Simulation summary

DFT-HSE06 gives a fluorine-on-oxygen substitution ($\mathrm{F_{O}}$) in glassy Ga$_{40}$O$_{60}$ (remark: this method failed its lab check; a learned potential made the glass; often metastable) a standard deviation over sites of the transition level above valence band (+1/-1) of 0.42 eV.